1. SrUO4 in Pbcm: r²SCAN lattice vibrational entropy at 50 K 15.0 J/(mol K), lattice vibrational entropy at 100 K 46.2 J/(mol K), lattice vibrational entropy at 200 K 105.0 J/(mol K), lattice vibrational entropy at 298 K 150.6 J/(mol K), lattice vibrational entropy at 600 K 244.2 J/(mol K), lattice vibrational entropy at 1000 K 318.0 J/(mol K) [experiment: SrUO4 (α, R-3m): standard entropy 153.2 J/(mol K) (298.15 K, adiabatic calorimetry)]
2. tetragonal SrHBr in P4/nmm, #129: r²SCAN lattice vibrational entropy at 50 K 13.5 J/(mol K), lattice vibrational entropy at 100 K 37.5 J/(mol K), lattice vibrational entropy at 200 K 69.0 J/(mol K), lattice vibrational entropy at 298 K 90.0 J/(mol K), lattice vibrational entropy at 600 K 133.5 J/(mol K), lattice vibrational entropy at 1000 K 169.2 J/(mol K)
3. cubic GdCu3Fe4O12 in Im-3, #204: r2SCAN+U lattice vibrational entropy at 50 K 16 J/(mol K), lattice vibrational entropy at 100 K 74 J/(mol K), lattice vibrational entropy at 200 K 224 J/(mol K), lattice vibrational entropy at 298 K 360 J/(mol K), lattice vibrational entropy at 600 K 660 J/(mol K), lattice vibrational entropy at 1000 K 902 J/(mol K)
4. tetragonal Cs2PtO2 in I4/mmm, #139: r2SCAN+rVV10 lattice vibrational entropy at 50 K 47.0 J/(mol K), lattice vibrational entropy at 100 K 100.0 J/(mol K), lattice vibrational entropy at 200 K 167.5 J/(mol K), lattice vibrational entropy at 298 K 210.5 J/(mol K), lattice vibrational entropy at 600 K 291.5 J/(mol K), lattice vibrational entropy at 1000 K 354.0 J/(mol K)
5. monoclinic Ca2ScTaO6 in P2_1/m, #11: r²SCAN lattice vibrational entropy at 50 K 9 J/(mol K), lattice vibrational entropy at 100 K 44 J/(mol K), lattice vibrational entropy at 200 K 126 J/(mol K), lattice vibrational entropy at 298 K 197 J/(mol K), lattice vibrational entropy at 600 K 349 J/(mol K), lattice vibrational entropy at 1000 K 471 J/(mol K)
6. monoclinic AgB4O6F in C2, #5: r2SCAN+rVV10 lattice vibrational entropy at 50 K 25 J/(mol K), lattice vibrational entropy at 100 K 66 J/(mol K), lattice vibrational entropy at 200 K 133 J/(mol K), lattice vibrational entropy at 298 K 191 J/(mol K), lattice vibrational entropy at 600 K 332 J/(mol K), lattice vibrational entropy at 1000 K 463 J/(mol K)
7. trigonal NiSn2F6 in P-3, #147: r2SCAN+U+rVV10 lattice vibrational entropy at 50 K 34.2 J/(mol K), lattice vibrational entropy at 100 K 91.8 J/(mol K), lattice vibrational entropy at 200 K 195.3 J/(mol K), lattice vibrational entropy at 298 K 271.8 J/(mol K), lattice vibrational entropy at 600 K 419.4 J/(mol K), lattice vibrational entropy at 1000 K 531.9 J/(mol K)
8. tetragonal MgFeAlO4 in P4_122, #91: r2SCAN+U lattice vibrational entropy at 50 K 2.1 J/(mol K), lattice vibrational entropy at 100 K 13.3 J/(mol K), lattice vibrational entropy at 200 K 53.9 J/(mol K), lattice vibrational entropy at 298 K 96.6 J/(mol K), lattice vibrational entropy at 600 K 196.7 J/(mol K), lattice vibrational entropy at 1000 K 280.7 J/(mol K)
9. orthorhombic DyAlO3: r²SCAN lattice vibrational entropy at 50 K 4.5 J/(mol K), lattice vibrational entropy at 100 K 18.0 J/(mol K), lattice vibrational entropy at 200 K 50.5 J/(mol K), lattice vibrational entropy at 298 K 82.5 J/(mol K), lattice vibrational entropy at 600 K 155.0 J/(mol K), lattice vibrational entropy at 1000 K 215.0 J/(mol K)
10. LaCu3Co4O12 in Im-3: r2SCAN+U lattice vibrational entropy at 50 K 8 J/(mol K), lattice vibrational entropy at 100 K 48 J/(mol K), lattice vibrational entropy at 200 K 172 J/(mol K), lattice vibrational entropy at 298 K 296 J/(mol K), lattice vibrational entropy at 600 K 584 J/(mol K), lattice vibrational entropy at 1000 K 824 J/(mol K)
11. tetragonal MgInRhO4 in P4_122, #91: r²SCAN lattice vibrational entropy at 50 K 6.3 J/(mol K), lattice vibrational entropy at 100 K 25.9 J/(mol K), lattice vibrational entropy at 200 K 74.9 J/(mol K), lattice vibrational entropy at 298 K 120.4 J/(mol K), lattice vibrational entropy at 600 K 224.7 J/(mol K), lattice vibrational entropy at 1000 K 309.4 J/(mol K)
12. hexagonal Mg15Si in P-6m2, #187: r²SCAN lattice vibrational entropy at 50 K 34 J/(mol K), lattice vibrational entropy at 100 K 142 J/(mol K), lattice vibrational entropy at 200 K 349 J/(mol K), lattice vibrational entropy at 298 K 493 J/(mol K), lattice vibrational entropy at 600 K 762 J/(mol K), lattice vibrational entropy at 1000 K 963 J/(mol K)
13. monoclinic C4H6O4 in P2_1/c, #14: r2SCAN+rVV10 lattice vibrational entropy at 50 K 15 J/(mol K), lattice vibrational entropy at 100 K 46 J/(mol K), lattice vibrational entropy at 200 K 102 J/(mol K), lattice vibrational entropy at 298 K 147 J/(mol K), lattice vibrational entropy at 600 K 266 J/(mol K), lattice vibrational entropy at 1000 K 391 J/(mol K)
14. TmZn2 in Imma: r²SCAN lattice vibrational entropy at 50 K 15.9 J/(mol K), lattice vibrational entropy at 100 K 47.1 J/(mol K), lattice vibrational entropy at 200 K 91.5 J/(mol K), lattice vibrational entropy at 298 K 120.0 J/(mol K), lattice vibrational entropy at 600 K 171.3 J/(mol K), lattice vibrational entropy at 1000 K 209.4 J/(mol K)
15. SrMgGe in Pnma: r²SCAN lattice vibrational entropy at 50 K 11.4 J/(mol K), lattice vibrational entropy at 100 K 38.4 J/(mol K), lattice vibrational entropy at 200 K 80.4 J/(mol K), lattice vibrational entropy at 298 K 108.3 J/(mol K), lattice vibrational entropy at 600 K 159.3 J/(mol K), lattice vibrational entropy at 1000 K 197.1 J/(mol K)
16. monoclinic CsSO3F in P2_1/c, #14: r²SCAN lattice vibrational entropy at 50 K 40.2 J/(mol K), lattice vibrational entropy at 100 K 83.4 J/(mol K), lattice vibrational entropy at 200 K 138.6 J/(mol K), lattice vibrational entropy at 298 K 178.2 J/(mol K), lattice vibrational entropy at 600 K 261.6 J/(mol K), lattice vibrational entropy at 1000 K 331.8 J/(mol K)
17. Mg2Cr3VS8 in R-3m: r²SCAN lattice vibrational entropy at 50 K 17 J/(mol K), lattice vibrational entropy at 100 K 77 J/(mol K), lattice vibrational entropy at 200 K 220 J/(mol K), lattice vibrational entropy at 298 K 335 J/(mol K), lattice vibrational entropy at 600 K 563 J/(mol K), lattice vibrational entropy at 1000 K 736 J/(mol K)
18. monoclinic PdTe2O5 in C2/c, #15: r2SCAN+rVV10 lattice vibrational entropy at 50 K 19.2 J/(mol K), lattice vibrational entropy at 100 K 57.6 J/(mol K), lattice vibrational entropy at 200 K 128.8 J/(mol K), lattice vibrational entropy at 298 K 186.4 J/(mol K), lattice vibrational entropy at 600 K 308.0 J/(mol K), lattice vibrational entropy at 1000 K 405.6 J/(mol K)
19. monoclinic LiLa2RuO6 in P2_1/c, #14: r²SCAN lattice vibrational entropy at 50 K 16 J/(mol K), lattice vibrational entropy at 100 K 56 J/(mol K), lattice vibrational entropy at 200 K 141 J/(mol K), lattice vibrational entropy at 298 K 214 J/(mol K), lattice vibrational entropy at 600 K 368 J/(mol K), lattice vibrational entropy at 1000 K 490 J/(mol K)
20. orthorhombic BaIrIn4 in Pmma, #51: r²SCAN lattice vibrational entropy at 50 K 48.0 J/(mol K), lattice vibrational entropy at 100 K 120.6 J/(mol K), lattice vibrational entropy at 200 K 214.2 J/(mol K), lattice vibrational entropy at 298 K 271.8 J/(mol K), lattice vibrational entropy at 600 K 375.0 J/(mol K), lattice vibrational entropy at 1000 K 451.2 J/(mol K)
21. trigonal Sc2C in P-3m1, #164: r²SCAN lattice vibrational entropy at 50 K 2.4 J/(mol K), lattice vibrational entropy at 100 K 12.6 J/(mol K), lattice vibrational entropy at 200 K 39.6 J/(mol K), lattice vibrational entropy at 298 K 62.1 J/(mol K), lattice vibrational entropy at 600 K 109.2 J/(mol K), lattice vibrational entropy at 1000 K 146.4 J/(mol K)
22. monoclinic SrGaIrO5 in C2/c, #15: r²SCAN lattice vibrational entropy at 50 K 12.8 J/(mol K), lattice vibrational entropy at 100 K 43.2 J/(mol K), lattice vibrational entropy at 200 K 107.2 J/(mol K), lattice vibrational entropy at 298 K 162.4 J/(mol K), lattice vibrational entropy at 600 K 281.6 J/(mol K), lattice vibrational entropy at 1000 K 378.4 J/(mol K)
23. hexagonal FePt3O8 in P6_3mc, #186: r²SCAN lattice vibrational entropy at 50 K 13 J/(mol K), lattice vibrational entropy at 100 K 48 J/(mol K), lattice vibrational entropy at 200 K 128 J/(mol K), lattice vibrational entropy at 298 K 205 J/(mol K), lattice vibrational entropy at 600 K 380 J/(mol K), lattice vibrational entropy at 1000 K 524 J/(mol K)
24. monoclinic Tm(SO4)(OH) in P2_1/c, #14: r²SCAN lattice vibrational entropy at 50 K 9.6 J/(mol K), lattice vibrational entropy at 100 K 34.4 J/(mol K), lattice vibrational entropy at 200 K 84.8 J/(mol K), lattice vibrational entropy at 298 K 128.8 J/(mol K), lattice vibrational entropy at 600 K 230.4 J/(mol K), lattice vibrational entropy at 1000 K 319.2 J/(mol K)
25. cubic Rb10SrSn12 in I-43m, #217: r²SCAN lattice vibrational entropy at 50 K 290 J/(mol K), lattice vibrational entropy at 100 K 603 J/(mol K), lattice vibrational entropy at 200 K 975 J/(mol K), lattice vibrational entropy at 298 K 1198 J/(mol K), lattice vibrational entropy at 600 K 1598 J/(mol K), lattice vibrational entropy at 1000 K 1891 J/(mol K)
26. monoclinic SrPdF5 in C2/c, #15: r²SCAN lattice vibrational entropy at 50 K 25.9 J/(mol K), lattice vibrational entropy at 100 K 69.3 J/(mol K), lattice vibrational entropy at 200 K 145.6 J/(mol K), lattice vibrational entropy at 298 K 202.3 J/(mol K), lattice vibrational entropy at 600 K 315.0 J/(mol K), lattice vibrational entropy at 1000 K 401.8 J/(mol K)
27. tetragonal ScIn(PO4)2 in I-4m2, #119: r²SCAN lattice vibrational entropy at 50 K 7 J/(mol K), lattice vibrational entropy at 100 K 36 J/(mol K), lattice vibrational entropy at 200 K 113 J/(mol K), lattice vibrational entropy at 298 K 181 J/(mol K), lattice vibrational entropy at 600 K 342 J/(mol K), lattice vibrational entropy at 1000 K 481 J/(mol K)
28. Mn2SnS6 in C2/m: r2SCAN+rVV10 lattice vibrational entropy at 50 K 18.0 J/(mol K), lattice vibrational entropy at 100 K 61.2 J/(mol K), lattice vibrational entropy at 200 K 158.4 J/(mol K), lattice vibrational entropy at 298 K 234.0 J/(mol K), lattice vibrational entropy at 600 K 380.7 J/(mol K), lattice vibrational entropy at 1000 K 494.1 J/(mol K)
29. monoclinic Ag2Mn2AlS6 in C2/m, #12: r²SCAN lattice vibrational entropy at 50 K 46 J/(mol K), lattice vibrational entropy at 100 K 121 J/(mol K), lattice vibrational entropy at 200 K 255 J/(mol K), lattice vibrational entropy at 298 K 351 J/(mol K), lattice vibrational entropy at 600 K 534 J/(mol K), lattice vibrational entropy at 1000 K 672 J/(mol K)
30. Ba3Sb2 in P-3m1: r2SCAN+rVV10 lattice vibrational entropy at 50 K 59.0 J/(mol K), lattice vibrational entropy at 100 K 128.0 J/(mol K), lattice vibrational entropy at 200 K 209.0 J/(mol K), lattice vibrational entropy at 298 K 258.0 J/(mol K), lattice vibrational entropy at 600 K 344.5 J/(mol K), lattice vibrational entropy at 1000 K 408.0 J/(mol K)
31. tetragonal LuOBr in P4/nmm, #129: r2SCAN+rVV10 lattice vibrational entropy at 50 K 12.9 J/(mol K), lattice vibrational entropy at 100 K 35.7 J/(mol K), lattice vibrational entropy at 200 K 69.9 J/(mol K), lattice vibrational entropy at 298 K 94.2 J/(mol K), lattice vibrational entropy at 600 K 142.2 J/(mol K), lattice vibrational entropy at 1000 K 179.4 J/(mol K)
32. LaAlTeO6 in P-31c: r²SCAN lattice vibrational entropy at 50 K 11.7 J/(mol K), lattice vibrational entropy at 100 K 38.7 J/(mol K), lattice vibrational entropy at 200 K 100.8 J/(mol K), lattice vibrational entropy at 298 K 157.5 J/(mol K), lattice vibrational entropy at 600 K 287.1 J/(mol K), lattice vibrational entropy at 1000 K 395.1 J/(mol K)